CeTcMnSi₂ in I-4m2 | r²SCAN | energy above hull: 0.0 meV/atom | cohesive energy: 5.23 eV/atom | states at Fermi level: 0.59 per eV per atom | unenhanced Sommerfeld coefficient: 6.95 mJ/(mol K²) | density: 6.72 g/cm³
ScMg in Pmmn | r²SCAN | energy above hull: 14 meV/atom | cohesive energy: 2.89 eV/atom | states at Fermi level: 0.99 per eV per atom | unenhanced Sommerfeld coefficient: 4.68 mJ/(mol K²) | density: 2.44 g/cm³
Cu5Au4Al in P-1 | r²SCAN | energy above hull: 10 meV/atom | cohesive energy: 3.80 eV/atom | states at Fermi level: 0.29 per eV per atom | unenhanced Sommerfeld coefficient: 6.8 mJ/(mol K²) | density: 13.22 g/cm³ | formation energy with spin-orbit coupling: -0.137 eV/atom
Mg₄IrPt₃ in P4/mmm | r²SCAN | energy above hull: 14 meV/atom | cohesive energy: 4.65 eV/atom | states at Fermi level: 0.20 per eV per atom | unenhanced Sommerfeld coefficient: 3.76 mJ/(mol K²) | density: 11.99 g/cm³ | formation energy with spin-orbit coupling: -0.736 eV/atom
TiNi₆Pd in P4/mmm | r²SCAN | energy above hull: 100 meV/atom | cohesive energy: 4.75 eV/atom | states at Fermi level: 1.08 per eV per atom | unenhanced Sommerfeld coefficient: 20.40 mJ/(mol K²) | density: 9.09 g/cm³
Ta₂Mn₄Al₃C₃ in C2/c | r²SCAN | energy above hull: 84 meV/atom | cohesive energy: 5.52 eV/atom | states at Fermi level: 0.41 per eV per atom | unenhanced Sommerfeld coefficient: 11.5 mJ/(mol K²) | density: 8.12 g/cm³ | formation energy with spin-orbit coupling: -0.319 eV/atom
Zr₂Ge in I4/mcm | r²SCAN | energy above hull: 0.0 meV/atom | cohesive energy: 5.89 eV/atom | states at Fermi level: 0.46 per eV per atom | unenhanced Sommerfeld coefficient: 3.21 mJ/(mol K²) | density: 7.05 g/cm³
Ca2Pd3Ga4Al in P-4m2 | r²SCAN | energy above hull: 71 meV/atom | cohesive energy: 3.82 eV/atom | states at Fermi level: 0.44 per eV per atom | unenhanced Sommerfeld coefficient: 10.3 mJ/(mol K²) | density: 6.20 g/cm³
La₆NiAg₂ in P2₁/c | r²SCAN | energy above hull: 56 meV/atom | cohesive energy: 3.92 eV/atom | states at Fermi level: 1.14 per eV per atom | unenhanced Sommerfeld coefficient: 24.12 mJ/(mol K²) | density: 6.42 g/cm³
LaTiPd6 in P4/mmm | r²SCAN | energy above hull: 25 meV/atom | cohesive energy: 4.87 eV/atom | states at Fermi level: 0.25 per eV per atom | unenhanced Sommerfeld coefficient: 4.64 mJ/(mol K²) | density: 10.3 g/cm³
YPtB4 in I4/mmm | r²SCAN | energy above hull: 0.0 meV/atom | cohesive energy: 6.43 eV/atom | states at Fermi level: 0.18 per eV per atom | unenhanced Sommerfeld coefficient: 2.52 mJ/(mol K²) | density: 8.17 g/cm³ | formation energy with spin-orbit coupling: -0.669 eV/atom
YNbN2 in Pnma | r²SCAN | energy above hull: 40 meV/atom | cohesive energy: 6.64 eV/atom | states at Fermi level: 0.21 per eV per atom | unenhanced Sommerfeld coefficient: 2.00 mJ/(mol K²) | density: 6.92 g/cm³